Ho4SnTe3 (I4/mmm), (001) surface by r²SCAN+rVV10 -> γ_surf 0.7 J/m2
tetragonal Co2NdGe2(105) slab (I4/mmm) by r2SCAN -> γ_surf 1.4 J/m2
tetragonal PbGa2Te(112) slab (I-42d) by r²SCAN+rVV10 -> γ_surf 0.6 J/m2
rhombohedral Nb3HfO6(11-20) slab (R-3), O termination above O (out of NbO2), NbO (out of NbO2) and NbO by r2SCAN -> γ_surf 1.4 J/m2